First-principles data

orthorhombic NbWNi$_6$ (space group No. 25) by r²SCAN => E$_{hull}$ 0.0 meV/atom, crystal binding energy relative to isolated atoms 5.47 eV atom⁻¹, density of states at the Fermi energy 0.58 per eV per atom, γ$_{bare}$ 10.88 mJ/(mol K²), crystal density 11.07 g/cc, ΔH$_f$ (incl. SOC) -0.177 eV atom⁻¹
MnRhAu2 (space group I-4m2) by r²SCAN => E$_{hull}$ 43 meV/atom, crystal binding energy relative to isolated atoms 4.07 eV atom⁻¹, density of states at the Fermi energy 0.58 per eV per atom, γ$_{bare}$ 5.48 mJ/(mol K²), crystal density 14.49 g/cc, ΔH$_f$ (incl. SOC) -0.212 eV atom⁻¹
cubic Sr$_4$CuRu$_3$O$_{12}$ (space group No. 229) by r²SCAN => E$_{hull}$ 32 meV/atom, crystal binding energy relative to isolated atoms 5.17 eV atom⁻¹, density of states at the Fermi energy 0.38 per eV per atom, γ$_{bare}$ 18.0 mJ/(mol K²), crystal density 6.21 g/cc
monoclinic Sr$_2$Ti$_2$O$_5$ (space group No. 12) by r²SCAN+U => E$_{hull}$ 72 meV/atom, density of states at the Fermi energy 0.11 per eV per atom, γ$_{bare}$ 2.25 mJ/(mol K²), crystal density 4.76 g/cc